First-principles data

We ran DFT-r2SCAN on monoclinic Y3Pd7Ge4 in C2/m and found that its average Y Bader charge is 1.77 e, its average Pd Bader charge is -0.63 e and its average Ge Bader charge is -0.21 e. We ran DFT-r2SCAN on orthorhombic Ca3Ta2O8 in Cmce and found that its average Ca Bader charge is 1.62 e, its average Ta Bader charge is 2.81 e and its average O Bader charge is -1.31 e. We ran DFT-r2SCAN on tetragonal PuRh2Si2 in I4/mmm and found that its average Pu Bader charge is 1.46 e, its average Rh Bader charge is -0.96 e and its average Si Bader charge is 0.23 e. We ran DFT-r2SCAN on rhombohedral ordered In0.4Ga0.6 in R-3m and found that its average In Bader charge is 0.06 e and its average Ga Bader charge is -0.04 e. We ran DFT-r2SCAN on monoclinic BaAu11Ge in C2/m and found that its average Ba Bader charge is 1.41 e, its average Au Bader charge is -0.18 e and its average Ge Bader charge is 0.55 e. We ran r2SCAN+rVV10 on CdI2 in R-3m and found that its average Cd Bader charge is 0.90 e and its average I Bader charge is -0.45 e. We ran DFT-r2SCAN on orthorhombic Zr4AgAuN2 in Amm2 and found that its average Zr Bader charge is 1.59 e, its average Ag Bader charge is -0.93 e, its average Au Bader charge is -1.44 e and its average N Bader charge is -1.99 e. We ran DFT-r2SCAN on huntite-type LuAl3(BO3)4 and found that its average Lu Bader charge is 2.29 e, its average Al Bader charge is 2.61 e, its average B Bader charge is 2.43 e and its average O Bader charge is -1.65 e.